MgRuB4 (space group Pbam) by DFT (r2SCAN) -> resistivity–mean free path product along the worst axis 46.6 ×10⁻¹⁶ Ω m²
SnP2S6 (space group R3) by r2SCAN+rVV10 and r2SCAN -> vibrational frequency with the highest IR intensity 562 cm⁻¹, intensity of the strongest IR band 1075 km/mol, total intensity of the IR-active modes 3204 km/mol, max. polar LO freq. 597 cm⁻¹
Y2SiO5 (space group P21/c), C on O's site, site 4e at 0.29 0.07 0.34 by hybrid DFT (HSE06) -> (4+/3+) thermodynamic transition level above the valence band edge 2.43 eV, (4+/3+) thermodynamic transition level below the conduction band edge 4.09 eV, (-/2-) thermodynamic transition level above the valence band edge 3.99 eV, (-/2-) thermodynamic transition level below the conduction band edge 2.53 eV
Zn₄Ag₃MgLa₂ (space group P4̄m2) by DFT (r2SCAN) -> electronic density of states at the Fermi level N(EF) 0.65 per eV per atom
MoLiNaCl₆ (space group P3̄1c) by r2SCAN+U -> Vzz at the Na nucleus -0.175 ×10²¹ V/m², EFG asymmetry (Na) 0.00, magnitude of CQ(Na) 0.441 MHz, highest ν_NQR(Na) 0.221 MHz, Vzz at the Li nucleus 0.00 ×10²¹ V/m², Vzz at the Mo nucleus 15.6 ×10²¹ V/m²
Al₂MnMo (space group P4mm) by DFT (r2SCAN) -> average Mn spin magnetic moment within the atomic sphere 0.49 Bohr magnetons
AmAgBaSe₃ (space group Cmcm) by r2SCAN+rVV10 -> nearest-neighbour Ag–Se distance 2.62 Å, nearest-neighbour Am–Se distance 2.92 Å, nearest-neighbour Ba–Se distance 3.23 Å
Zn₂CuRhBa₄ (space group P6̄m2) by r2SCAN+rVV10 -> 5p orbital population per Ba atom (occupied states) 6.0, EF-referenced center of mass of the occupied Ba 5p partial DOS -14.27 eV, 4d orbital population per Rh atom (occupied states) 9.0, EF-referenced center of mass of the occupied Rh 4d partial DOS -1.94 eV, 3d orbital population per Cu atom (occupied states) 9.9, EF-referenced center of mass of the occupied Cu 3d partial DOS -3.10 eV
InK₂Rb₃Br₆ (space group C2/m) by r2SCAN+rVV10 -> incompressibility 17 GPa
cubic Y2O3 (space group Ia-3), Hf on Y's site next to a vacancy of Y by hybrid DFT (HSE06) -> metastable (0/-) thermodynamic transition level above the valence band edge 1.42 eV, metastable (0/-) thermodynamic transition level below the conduction band edge 4.24 eV, metastable (-/2-) thermodynamic transition level above the valence band edge 1.38 eV, metastable (-/2-) thermodynamic transition level below the conduction band edge 4.28 eV
MoCa₂O₄F (space group C2/m) by r2SCAN+U -> TCW 17 K
NpYCs₂S₄ (space group P2/m) by r2SCAN+rVV10 shifted to the HSE06 gap -> calculated optical absorption onset relative to Eg 0.12 eV, threshold energy for direct absorption of 10 per micrometer 2.77 eV, α_dir(589 nm) 4.5 per μm, ideal solar cell efficiency for a 0.5 μm thick absorber with direct absorption only 23.5 %
Fe₆₆B₂₈C₆ glass by DFT (r2SCAN) (remark: a learned potential made the glass) -> material density 7.059 g cm⁻³, average CN 11.485, bond length (mean) 2.381 Å, formation energy E_f 0.040 eV atom⁻¹
Cu₂SiO₃ (space group Cmc2₁), p-type conduction by HSE06+SOC -> peak τ-scaled power factor σS²/τ at 300 K under the constraint abs(S) ≥ 100 μV K⁻¹ 11 ×10¹⁰ W/(m K² s)
InZn₂La₃ (space group Cmmm) by DFT (r2SCAN) -> Drude plasma energy ħΩ_p 3.32 eV, square root of the mean-square Fermi velocity 3.20 ×10⁵ m/s, product of electrical resistivity ρ and carrier mean free path λ 17.9 ×10⁻¹⁶ Ω m², lowest Drude plasma frequency 3.01 eV, ħω_p (max) 3.69 eV, best-axis ρλ 13.8 ×10⁻¹⁶ Ω m²
stoiberite (V₂Cu₅O₁₀), (102̄)-oriented surface, Cu termination above O, from the bulk band edges by DFT (r2SCAN) -> surface electron affinity χ 5.37 eV
C₂H₁₀GaN (space group C2/c) by r2SCAN+rVV10 shifted to the HSE06 gap -> threshold energy for direct absorption of 1 per micrometer 6.51 eV, calculated optical absorption onset relative to Eg 0.08 eV, threshold energy for direct absorption of 10 per micrometer 6.80 eV, α_dir(589 nm) 0.00 per μm, ideal solar cell efficiency for a 0.5 μm thick absorber with direct absorption only 0.0 %
AuCoO₃ (space group P1̄), treated as non-magnetic by r2SCAN+U -> D_calc 8.93 g cm⁻³, electronic density of states at the Fermi level N(EF) 0.348 per eV per atom
Rh₄Sc₃Ca (space group R3̄m) by DFT (r2SCAN) -> Ca 3d partial density of states at the Fermi level per eV per Ca atom 0.19, Sc 3d partial density of states at the Fermi level per eV per Sc atom 0.31, Rh 4d partial density of states at the Fermi level per eV per Rh atom 0.15
Sc₄FeSbO₁₀ (space group Pm) by r2SCAN+U -> E_f -3.04 eV atom⁻¹
Zn₃PbTeSe₃ (space group Pm) by HISS -> electron effective mass 0.32 m_e
Re4Si7 (space group Cm) by r2SCAN+SOC (remark: The undoped crystal's own electrons and holes change the coefficient by 10 μV/K or more up to 10¹⁹ per cm³ at 300 K, up to 10²⁰ at 600 K and up to 10²⁰ at 900 K, and the second set's often at heavier doping and lower temperature too. Those values, of which some even have their sign reversed, hang on the overlap, and on giving electrons and holes the same relaxation time. HSE06 gives these bands a gap of 0.25 eV) -> intrinsic electrical conductivity divided by the relaxation time at 300 K 3.6 ×10¹⁸ per Ω m s, intrinsic electrical conductivity divided by the relaxation time at 600 K 7.2 ×10¹⁸ per Ω m s, intrinsic electrical conductivity divided by the relaxation time at 900 K 12 ×10¹⁸ per Ω m s
Rh2Pt8Zn (space group C2/m) by r2SCAN+SOC -> spin-only magnetisation 0.11 T
Ru₆WTa (space group P4/mmm) by DFT (r2SCAN) -> E_f -0.11 eV atom⁻¹